1. A15 V3Al: r²SCAN unit cell volume 109.6 Å³, number of formula units Z 2
2. NiPdAg2O4 [P2/m]: HSE unit cell volume (Z = 1) 100.4 Å³
3. FeZn8 [I4/mmm]: r²SCAN unit cell volume (Z = 2) 245.5 Å³
4. Al2GaN3 [I4/mmm]: GGA-PBEsol unit cell volume 104.3 Å³, number of formula units Z 2
5. orthorhombic AgMg2GaSe2S2 [Pmn21]: PET-MAD-S 1.6 (machine-learned potential) unit cell volume 381.8 Å³, number of atoms in the cell 16
6. LiNbO3-type zinc metagermanate: GGA-PBE unit cell volume (hexagonal axes) 298.8 Å³, number of atoms in the cell 30
7. trigonal Pb2SnS2Te [P3m1]: PET-MAD-S 1.6 (machine-learned potential) unit cell volume (6 atoms) 172.0 Å³
8. tetragonal WCu2Zn [P4/mmm]: r²SCAN-L unit cell volume (4 atoms) 53.20 Å³, volume per atom 13.30 Å³
9. tetragonal Cu4Si [I4/m]: r²SCAN-L unit cell volume (10 atoms) 118.2 Å³
10. rhombohedral CsRb2Ag3Bi2 [R-3m]: SCAN+rVV10 unit cell volume (hexagonal axes, 24 atoms) 831.3 Å³
11. Sc5GaN6 [P4/mmm]: GGA-PBEsol unit cell volume 131.4 Å³, number of atoms in the cell 12
12. Ca3Hf2ZrN6 [C2/m]: r²SCAN unit cell volume 314.1 Å³, number of atoms in the cell 24
13. B2 ruthenium monoaluminide [Pm-3m]: GGA-PBE unit cell volume (2 atoms) 27.08 Å³
14. Sc4Rh8TlInAl2 [I4/mmm]: BEEF-vdW unit cell volume 518.9 Å³, number of atoms in the cell 32
15. Ga4Si2TeSe [I-4]: MS-PBEl unit cell volume 396.0 Å³, number of formula units Z 2
16. K3RbLi4Te4 [I4mm]: r²SCAN unit cell volume (24 atoms) 737.8 Å³
17. tetragonal rubidium monouranate [I4/mmm]: r²SCAN unit cell volume 265.3 Å³, number of atoms in the cell 14, volume per atom 18.95 Å³
18. MgHg2ZnTeS3 [Cm]: PET-OMat-S (machine-learned potential) unit cell volume 423.0 Å³, number of formula units Z 2
19. triclinic BaAlGaSiSe6 [P1]: r²SCAN unit cell volume 269.0 Å³, number of formula units Z 1
20. trigonal GeSnS2Te2 [P-3m1]: vdW-DF2 unit cell volume 176.9 Å³, number of formula units Z 1, volume per atom 29.48 Å³
21. tetragonal AuIn [P4/mmm]: GGA-PBEsol unit cell volume 39.81 Å³, number of atoms in the cell 2
22. trigonal LaLi2InO4 [P-3m1]: r²SCAN+D3(BJ)-ATM unit cell volume (Z = 1) 125.0 Å³
23. orthorhombic Ba3SnO [Imma]: r²SCAN unit cell volume (20 atoms) 654.8 Å³
24. monoclinic Al6P2As3Sb [Cm]: GGA-PBE unit cell volume (Z = 2) 565.1 Å³